DFT results

When GeAs in R3m is calculated with r²SCAN+rVV10, the vibrational entropy at 50 K is 9.6 J/(mol K), the vibrational entropy at 100 K is 24.8 J/(mol K), the vibrational entropy at 200 K is 50.2 J/(mol K), the vibrational entropy at 298 K is 68.0 J/(mol K), the vibrational entropy at 600 K is 101.6 J/(mol K) and the vibrational entropy at 1000 K is 126.8 J/(mol K).

We ran r²SCAN+U on Er<sub>2</sub>Mn<sub>2</sub>O<sub>7</sub> in Fd-3m and found that its vibrational entropy at 50 K is 14 J/(mol K), its vibrational entropy at 100 K is 47 J/(mol K), its vibrational entropy at 200 K is 125 J/(mol K), its vibrational entropy at 298 K is 197 J/(mol K), its vibrational entropy at 600 K is 360 J/(mol K) and its vibrational entropy at 1000 K is 493 J/(mol K).

We ran r²SCAN+U+rVV10 on MgNi<sub>3</sub>F<sub>8</sub> in R-3m and found that its vibrational entropy at 50 K is 14 J/(mol K), its vibrational entropy at 100 K is 55 J/(mol K), its vibrational entropy at 200 K is 157 J/(mol K), its vibrational entropy at 298 K is 246 J/(mol K), its vibrational entropy at 600 K is 434 J/(mol K) and its vibrational entropy at 1000 K is 583 J/(mol K).

When PtIn<sub>8</sub>O<sub>8</sub> in Fm-3m is calculated with DFT-r2SCAN, the vibrational entropy at 50 K is 41 J/(mol K), the vibrational entropy at 100 K is 133 J/(mol K), the vibrational entropy at 200 K is 303 J/(mol K), the vibrational entropy at 298 K is 435 J/(mol K), the vibrational entropy at 600 K is 706 J/(mol K) and the vibrational entropy at 1000 K is 915 J/(mol K).

We ran r²SCAN+rVV10 on Cs₃Sr₂UTe₆ in #12 and found that its vibrational entropy at 50 K is 137 J/(mol K), its vibrational entropy at 100 K is 296 J/(mol K), its vibrational entropy at 200 K is 490 J/(mol K), its vibrational entropy at 298 K is 606 J/(mol K), its vibrational entropy at 600 K is 814 J/(mol K) and its vibrational entropy at 1000 K is 967 J/(mol K).

When Mg2In2SeS4 in P-3m1 is calculated with r²SCAN+rVV10, the vibrational entropy at 50 K is 32.4 J/(mol K), the vibrational entropy at 100 K is 93.6 J/(mol K), the vibrational entropy at 200 K is 202.5 J/(mol K), the vibrational entropy at 298 K is 280.8 J/(mol K), the vibrational entropy at 600 K is 430.2 J/(mol K) and the vibrational entropy at 1000 K is 543.6 J/(mol K).

We ran r²SCAN+rVV10 on H<sub>9</sub>Si<sub>3</sub>N in P-1 and found that its vibrational entropy at 50 K is 22 J/(mol K), its vibrational entropy at 100 K is 56 J/(mol K), its vibrational entropy at 200 K is 114 J/(mol K), its vibrational entropy at 298 K is 162 J/(mol K), its vibrational entropy at 600 K is 287 J/(mol K) and its vibrational entropy at 1000 K is 411 J/(mol K).

We ran r²SCAN+rVV10 on RbAu<sub>3</sub>Se<sub>2</sub> in P-3m1 and found that its vibrational entropy at 50 K is 84.6 J/(mol K), its vibrational entropy at 100 K is 159.0 J/(mol K), its vibrational entropy at 200 K is 250.8 J/(mol K), its vibrational entropy at 298 K is 308.4 J/(mol K), its vibrational entropy at 600 K is 411.6 J/(mol K) and its vibrational entropy at 1000 K is 487.2 J/(mol K).

We ran r²SCAN+rVV10 on SnP2O6F2 in P-3 and found that its vibrational entropy at 50 K is 14 J/(mol K), its vibrational entropy at 100 K is 51 J/(mol K), its vibrational entropy at 200 K is 123 J/(mol K), its vibrational entropy at 298 K is 187 J/(mol K), its vibrational entropy at 600 K is 332 J/(mol K) and its vibrational entropy at 1000 K is 459 J/(mol K).

When La2MoO6 in I41/acd is calculated with DFT-r2SCAN, the vibrational entropy at 50 K is 18.0 J/(mol K), the vibrational entropy at 100 K is 59.4 J/(mol K), the vibrational entropy at 200 K is 140.4 J/(mol K), the vibrational entropy at 298 K is 206.1 J/(mol K), the vibrational entropy at 600 K is 342.0 J/(mol K) and the vibrational entropy at 1000 K is 451.8 J/(mol K).

When MgZn2-type BaMg<sub>2</sub> is calculated with DFT-r2SCAN, the vibrational entropy at 50 K is 20.1 J/(mol K), the vibrational entropy at 100 K is 51.9 J/(mol K), the vibrational entropy at 200 K is 96.3 J/(mol K), the vibrational entropy at 298 K is 124.8 J/(mol K), the vibrational entropy at 600 K is 176.1 J/(mol K) and the vibrational entropy at 1000 K is 214.2 J/(mol K).

When InGa3Sb4 in P-43m is calculated with r²SCAN+rVV10, the vibrational entropy at 50 K is 51.2 J/(mol K), the vibrational entropy at 100 K is 127.2 J/(mol K), the vibrational entropy at 200 K is 240.8 J/(mol K), the vibrational entropy at 298 K is 315.2 J/(mol K), the vibrational entropy at 600 K is 451.2 J/(mol K) and the vibrational entropy at 1000 K is 552.8 J/(mol K).